## perovskite Ti<sub>3</sub>AlC
rev-vdW-DF2 results
formation energy from the elements: -0.64 eV per atom

## Ag3TeBr [Cc]
r2SCAN with spin-orbit coupling results
valence-band-edge spin splitting calculated with r²SCAN: 73 meV
r2SCAN-calculated Rashba SOC parameter α of the VB edge: 0.59 eV Å
fraction of the valence-band-edge spin texture along a single axis (r2SCAN): 96 %
CBM spin splitting (r2SCAN): 45 meV
r²SCAN conduction-band-edge Rashba constant: 0.62 eV Å

## K3As [P63/mmc]
PET-OMAD-S (machine-learned potential) results
Hill-averaged shear modulus G<sub>H</sub>: 6.55 GPa
VRH-averaged elastic modulus E: 16.89 GPa
C<sub>11</sub>: 23.63 GPa
C<sub>12</sub>: 11.95 GPa
C<sub>13</sub>: 4.71 GPa
C<sub>33</sub>: 30.29 GPa

## Ga11P9Se2S [I212121]
DFT-HSE06 results
computed minimum direct energy gap: 2.37 eV
density ρ: 4.19 g/cm³
energy relative to competing phases: 5 meV atom⁻¹

## orthorhombic RbCo<sub>2</sub>F<sub>5</sub> [Imma]
DFT-r2SCAN results
highest spin magnetic moment among all atomic sites: 2.750 Bohr magnetons

## cubic Tl<sub>2</sub>SnF<sub>6</sub> [Fm-3m]
DFT-r2SCAN results
V/N: 18.2 Å^3/atom

## orthorhombic NaSrBN<sub>2</sub> [Aem2]
DFT-r2SCAN results
net magnetic moment μ: 0.00 μB/atom

## Tl2TiO3 [Pnma]
DFT-r2SCAN results
formation energy from the elements: -1.99 eV per atom